[r²SCAN] magnesium nitride (P63/mmc, No. 194), at 300 K: lattice component of thermal conductivity (κ_l) = 12 W/m·K, isotopically pure κ_ph = 12 W/m·K, lattice thermal conductivity of a polycrystal with 100 nm grains = 8.2 W/m·K, lattice thermal diffusivity = 4.7 mm²/s, volumetric heat capacity at constant volume = 2.47 MJ/(m³ K), heat-capacity-weighted anharmonic phonon linewidth as a percentage of frequency = 2.4
[optB88-vdW] SnRu4La4GeSi2 (I4mm, No. 107) (remark: doubtful: it includes the strain energy of another functional's geometry): formation energy from the elements = -0.56 eV atom⁻¹
[r²SCAN+rVV10] Tl5Os2Br12 (P-1): DOS(E_F) (with SOC) = 0.41 per eV per atom
[PET-OMAD-S+D3(BJ) (machine-learned potential)] CaHgAsCl (R-3m): frequency of the lowest Γ-point optical mode (negative values denote imaginary frequencies) = 33.12 cm^-1
[r²SCAN+rVV10] HgGeSe (Pmn21, No. 31): computed electronic band gap = 0.43 eV
[r²SCAN] benitoite-type barium zirconium silicate (remark: signs depend on the cell's orientation): ionic contribution to the clamped EO tensor element r22 = -1.21 pm/V
[r²SCAN] ZrBaGe3O9 (P-6c2, No. 188): maximum longitudinal piezoelectric stress coefficient = 0.05 C/m2, maximum d_33 over all directions = 0.6 pC/N, maximum shear piezoelectric coefficient d = 1.3 pC/N, hydrostatic piezoelectric strain coefficient (magnitude) = 0.0 pC/N, largest longitudinal open-circuit electric field per unit uniaxial stress = 7.4 mV m/N, square of the maximum thickness-mode electromechanical coupling factor = 0.0 %
[r²SCAN+rVV10] amorphous Ta67Bi17Si16 oxide (remark: a learned potential made the glass): minimum thermal conductivity at 300 K (Cahill-Pohl model) = 0.72 W/m·K, high-temperature minimum thermal conductivity (Cahill model) = 0.77 W/m·K, longitudinal speed of sound = 3.83 km/s, transverse sound velocity v_t = 2.16 km/s